First-principles data

r2SCAN meta-GGA run on AlScF6 (No. 225) finished: cell volume V = 443.5 Å³, number of formula units Z = 4
DFT (PBEsol) run on Mo6Cr5Nb (No. 71) finished: volume of the conventional unit cell (24 atoms) = 331.3 Å³, volume per atom = 13.81 Å³
r2SCAN+rVV10 run on palladium thiophosphate (Pd3P2S8) (No. 164) finished: unit cell volume = 297.1 Å³, number of formula units Z = 1, volume per atom = 22.85 Å³
r2SCAN meta-GGA run on Pd4Co12N3 (No. 139) finished: unit cell volume = 420.3 Å³, number of formula units Z = 2, volume per atom = 11.06 Å³
DFT-LDA run on WZr3 (No. 223) finished: volume of the unit cell (8 atoms) = 155.3 Å³
r2SCAN meta-GGA run on CuSrN (No. 62) finished: cell volume (Z = 12) = 639.0 Å³, volume per atom = 17.75 Å³
r2SCAN meta-GGA run on Al4Cu2Rh (No. 65) finished: conventional cell volume (Z = 2) = 199.4 Å³, volume per atom = 14.24 Å³
DFT (PBEsol) run on TiWTa2 (No. 225) finished: conventional cell volume = 266.6 Å³, number of atoms in the cell = 16, volume per atom = 16.66 Å³
DFT (PBEsol) run on Hg5SeTe4 (Cm) finished: unit cell volume = 668.3 Å³, number of formula units Z = 2
BEEF-vdW run on In3AgLa (No. 107) finished: unit-cell volume (Z = 2) = 269.6 Å³
r2SCAN meta-GGA run on VMg2LaN4 (No. 31) finished: volume of the conventional unit cell (16 atoms) = 224.5 Å³
SevenNet-l3i5 (machine-learned potential) run on rock-salt beryllia finished: unit cell volume = 48.58 Å³, number of formula units Z = 4, volume per atom = 6.073 Å³
r2SCAN+D3(BJ) run on beta-oxygen (O) (remark: doubtful) finished: volume of the unit cell (hexagonal axes, 6 atoms) = 109.4 Å³
r2SCAN+SOC run on tantalum digermanide (TaGe2) (No. 129) finished: volume of the unit cell = 101.3 Å³, number of formula units Z = 2
HSE06 hybrid DFT run on Cs2Br2Cl3F (No. 156) finished: unit cell volume (8 atoms) = 368.8 Å³
r2SCAN+rVV10 run on Ta3Ir3Bi2 (P-1) finished: conventional cell volume = 1647 Å³, number of atoms in the cell = 80
r2SCAN+D4 run on rubidium hexafluoroarsenate (RbAsF6) (No. 148) finished: unit-cell volume (hexagonal axes) = 353.2 Å³, number of atoms in the cell = 24
r2SCAN meta-GGA run on YLiO2 (No. 62) finished: conventional cell volume = 197.9 Å³, number of atoms in the cell = 16, volume per atom = 12.37 Å³
DFT (PBEsol) run on Au2Na (No. 227) finished: volume of the unit cell (Z = 8) = 482.0 Å³
DFT (PBEsol) run on ScGa2YN4 (Pmm2) finished: unit cell volume = 108.7 Å³, number of atoms in the cell = 8
r2SCAN meta-GGA run on Sc2GaB2 (Pmmm) finished: unit-cell volume (80 atoms) = 1074 Å³
HSE06+D3 run on ZrHf4SSe9 (No. 8) finished: unit cell volume = 761.1 Å³, number of formula units Z = 2, volume per atom = 25.37 Å³
rSCAN run on PbCl2 (Fm-3m) finished: cell volume (12 atoms) = 337.0 Å³
PET-OMat-S (machine-learned potential) run on Mo3TiCN3 (No. 156) finished: cell volume V = 81.22 Å³, number of formula units Z = 1
DFT (PBEsol) run on Hg3ZnS4 (Amm2) finished: cell volume = 381.2 Å³, number of formula units Z = 2, volume per atom = 23.82 Å³
vdW-DF2 run on Mn3Fe7 (No. 156) (remark: doubtful: the cells may be in different spin or electronic states, so their differences needn't come from the stated change) finished: unit cell volume (Z = 1) = 109.6 Å³, volume per atom = 10.96 Å³
r2SCAN+rVV10 run on ScCuS2 (No. 156) finished: conventional cell volume = 71.64 Å³, number of formula units Z = 1
CHGNet 0.3.0 (machine-learned potential) run on w-BN (P63mc) finished: unit-cell volume = 23.86 Å³, number of formula units Z = 2, volume per atom = 5.966 Å³
DFT (PBEsol) run on CoFeCa2O6 (No. 225) finished: volume of the conventional unit cell = 407.3 Å³, number of atoms in the cell = 40, volume per atom = 10.18 Å³
r2SCAN+rVV10 run on Pb2CsF5 (No. 139) finished: volume of the unit cell (16 atoms) = 297.4 Å³
rigid-ion Morse (force field) run on ZrAl2BaO6 (No. 14) finished: cell volume = 265.5 Å³, number of formula units Z = 2
DFT (PBEsol) run on SnNbPb2O6 (No. 123) finished: volume of the conventional unit cell (10 atoms) = 134.5 Å³